DFT results

r2SCAN meta-GGA gives intermetallic NaHg5 (Cmmm) a V/N of 25.1 Å^3/atom.
r2SCAN meta-GGA gives Mn2IrS4 (manganese iridium sulfide) (P4122) a V/N of 18.4 Å^3/atom.
r2SCAN+rVV10 gives Cs3Rb4KCl8 (cesium rubidium potassium chloride) (R-3m) a V/N of 37.0 Å^3/atom.
r2SCAN meta-GGA predicts that UZr3N4 (uranium zirconium nitride) (P2/c) has a V/N of 12.7 Å^3/atom.
r2SCAN meta-GGA gives intermetallic Na2Pd3In (R-3m) a V/N of 19.2 Å^3/atom.
r2SCAN meta-GGA predicts that intermetallic Ti3Zn (Pm-3m) has a V/N of 16.1 Å^3/atom.
r2SCAN+rVV10 predicts that AlSnO2 (P-3) has a V/N of 15.2 Å^3/atom.
PET-OMat-S (machine-learned potential) gives intermetallic MnFe5 (P2/m) a V/N of 11.3 Å^3/atom.
r2SCAN meta-GGA predicts that Al2RuO6 (P-31m) has a V/N of 9.2 Å^3/atom.
r2SCAN+D3(BJ) gives ZrPt3TeSe7 (P3m1) (ε_[11-20] = +3%, uniaxial) a V/N of 22.8 Å^3/atom.
r2SCAN+rVV10 gives In4PbP4Se (R3m) a V/N of 27.6 Å^3/atom.
HSE06 hybrid DFT predicts that intermetallic TaNbPt3 (Cmcm) has a V/N of 15.9 Å^3/atom.
r2SCAN+rVV10 predicts that Fr4BiSbCl12 (P4/mmm) has a V/N of 32.2 Å^3/atom.
HSE06 hybrid DFT predicts that Cu3Au-type Cu3Pt (ε_[110] = +3%, uniaxial) has a V/N of 12.9 Å^3/atom.
r2SCAN+rVV10 predicts that RbDyCdBr6 (P-31c) has a V/N of 36.2 Å^3/atom.
r2SCAN+rVV10 predicts that RbPu2S6 (rubidium plutonium sulfide) (Immm) has a V/N of 25.1 Å^3/atom.
r2SCAN+rVV10 gives Pb2Cu3O14N2Se2 (Cmc21) a V/N of 14.6 Å^3/atom.
HSE06 hybrid DFT predicts that Ta6FeP2 (tantalum iron phosphide) (P-62m) has a V/N of 15.5 Å^3/atom.
r2SCAN meta-GGA predicts that W2Mo2CrN5 (P3m1) (P3m1 order with 14% unlike pairs) has a V/N of 9.8 Å^3/atom.
r2SCAN meta-GGA predicts that ZrSiC2 (P63mc) (ε_biax = -0.75% in the (0001) plane) has a V/N of 13.2 Å^3/atom.
r2SCAN+D3(BJ) gives Au4Ag2Cd3 (C2/m) (-0.8% biaxial strain in the (010) plane) a V/N of 18.2 Å^3/atom.
r2SCAN+rVV10 gives HgMnTe2 (mercury manganese telluride) (P-4m2) a V/N of 32.6 Å^3/atom.
PBEsol+D3(BJ) gives MgAg2SiO4 (C2/m) a V/N of 11.0 Å^3/atom.
r2SCAN meta-GGA gives intermetallic V3Cr5 (P4/mmm) (ε_biax = +2% in the (110) plane) a V/N of 12.1 Å^3/atom.